r2SCAN+rVV10, with faces that a learned potential relaxed and DFT didn't run on Cd2EuSb2 (P-3m1, No. 164), face: (0 0 1) finished: energy of formation of a 5 nm nanocrystal based on surface slabs optimised with an ML potential instead of DFT = -0.500 eV per atom